DFT results

When CsNaHfO₃ (cesium sodium hafnium oxide) (No. 63) is calculated with r2SCAN, the average phonon frequency of the Cs atoms is 72 1/cm, the average phonon frequency of the Na atoms is 189 1/cm, the average phonon frequency of the Hf atoms is 167 1/cm and the average phonon frequency of the O atoms is 397 1/cm.
When Mg₃(BO₃)(OH)₃ (No. 176) is calculated with r2SCAN, the average phonon frequency of the Mg atoms is 328 1/cm, the average phonon frequency of the H atoms is 1643 1/cm, the average phonon frequency of the B atoms is 895 1/cm and the average phonon frequency of the O atoms is 466 1/cm.
When ZnMoO4 (P2/c) is calculated with r2SCAN, the average phonon frequency of the Zn atoms is 162 1/cm, the average phonon frequency of the Mo atoms is 276 1/cm and the average phonon frequency of the O atoms is 456 1/cm.
We ran r2SCAN on praseodymium orthotantalate (No. 14) and found that its average phonon frequency of the Pr atoms is 138 1/cm, its average phonon frequency of the Ta atoms is 176 1/cm and its average phonon frequency of the O atoms is 434 1/cm.
We ran r2SCAN on intermetallic Dy₃Ni₆Ga₂ (No. 229) and found that its average phonon frequency of the Dy atoms is 104 1/cm, its average phonon frequency of the Ni atoms is 166 1/cm and its average phonon frequency of the Ga atoms is 169 1/cm.
We ran r2SCAN+rVV10 on CrAsSe₄ (No. 12) and found that its average phonon frequency of the Cr atoms is 207 1/cm, its average phonon frequency of the As atoms is 146 1/cm and its average phonon frequency of the Se atoms is 140 1/cm.
When monoclinic CuMnO₂ is calculated with r2SCAN+U, the average phonon frequency of the Cu atoms is 160 1/cm, the average phonon frequency of the Mn atoms is 270 1/cm and the average phonon frequency of the O atoms is 463 1/cm.
We ran r2SCAN on intermetallic Pd₃In (No. 221) and found that its average phonon frequency of the Pd atoms is 127 1/cm and its average phonon frequency of the In atoms is 123 1/cm.
When GaAl₂CrS₆ (gallium aluminum chromium sulfide) (No. 15) is calculated with r2SCAN, the average phonon frequency of the Ga atoms is 142 1/cm, the average phonon frequency of the Al atoms is 326 1/cm, the average phonon frequency of the Cr atoms is 230 1/cm and the average phonon frequency of the S atoms is 260 1/cm.
When K₂P₂O₅F₂ (No. 15) is calculated with r2SCAN, the average phonon frequency of the K atoms is 126 1/cm, the average phonon frequency of the P atoms is 633 1/cm, the average phonon frequency of the O atoms is 499 1/cm and the average phonon frequency of the F atoms is 345 1/cm.
When Cs₂RbFe(CN)₆ (No. 14) is calculated with r2SCAN, the average phonon frequency of the Cs atoms is 46 1/cm, the average phonon frequency of the Rb atoms is 77 1/cm, the average phonon frequency of the Fe atoms is 320 1/cm, the average phonon frequency of the C atoms is 699 1/cm and the average phonon frequency of the N atoms is 491 1/cm.
We ran r2SCAN on Ga-1212 (Sr₂YCu₂GaO₇) and found that its average phonon frequency of the Sr atoms is 135 1/cm, its average phonon frequency of the Y atoms is 172 1/cm, its average phonon frequency of the Cu atoms is 226 1/cm, its average phonon frequency of the Ga atoms is 246 1/cm and its average phonon frequency of the O atoms is 389 1/cm.